Task: estimate the DFT (PBE) result for tungsten(VI) oxytetrachloride (I4).
Answer: highest phonon at Γ with LO-TO splitting 890 cm⁻¹